{"compound": "InAgCa₂Te₄", "space_group": "I4̄2m", "method": "an optimally tuned hybrid (PBE-based)", "optimally tuned α_SR [%]": 39.4, "spread of the WF selected for tuning [Å²]": 2.94}
{"compound": "GaMg₂AgTe₄", "space_group": "I4̄2m", "method": "an optimally tuned hybrid (PBE-based)", "optimally tuned α_SR [%]": 36.9, "spread of the WF selected for tuning [Å²]": 3.02}
{"compound": "GeSi₃", "space_group": "P4̄m2", "method": "an optimally tuned hybrid (PBE-based)", "optimally tuned α_SR [%]": 23.8, "spread of the WF selected for tuning [Å²]": 2.02}
{"compound": "Sn₇Ti₃O₂₀", "space_group": "Cmmm", "method": "an optimally tuned hybrid (PBE-based)", "optimally tuned α_SR [%]": 24.2, "spread of the WF selected for tuning [Å²]": 0.93}